formula	space group	theory	result
zircon-type EuVO₄	-	PBE+D3	volume of the unit cell 337.7 Å³; number of atoms in the cell 24; volume per atom 14.07 Å³
Ba₂AsTaO₆	P4/mmm, No. 123	DFT-PBEsol	volume of the unit cell (Z = 1) 139.8 Å³
WMo5	P-3m1	EAM (force field)	volume of the unit cell 94.27 Å³; number of formula units Z 1
La₃Ni₇Ru₂	R-3m, No. 166	DFT (r2SCAN)	volume of the unit cell (hexagonal axes, 36 atoms) 560.5 Å³
TiMo₄	R-3m, No. 166	PET-OMat-S (machine-learned potential)	volume of the unit cell (hexagonal axes) 236.1 Å³; number of atoms in the cell 15; volume per atom 15.74 Å³
Ta2VSiC4	P3m1	DFT-PBEsol	volume of the unit cell (Z = 1) 99.22 Å³
Zn₄InAlO₇	P6₃/mmc, No. 194	DFT-PBEsol	volume of the unit cell (26 atoms) 300.3 Å³
V₆W₃Zn	P4/mmm, No. 123	DFT (r2SCAN)	volume of the unit cell 141.5 Å³; number of atoms in the cell 10; volume per atom 14.15 Å³
BaSr5Si2O10	Fmm2	rigid-ion Morse (force field)	volume of the unit cell 1109 Å³; number of formula units Z 4
Ba₂Sb₂O₅	P2₁/c, No. 14	DFT-PBEsol	volume of the unit cell 312.5 Å³; number of formula units Z 2
RbPd₃S₂	C2/m, No. 12	r²SCAN+rVV10	volume of the unit cell (24 atoms) 475.2 Å³
Sr2NbTiO6	P4/mmm	DFT-PBEsol	volume of the unit cell 126.0 Å³; number of formula units Z 1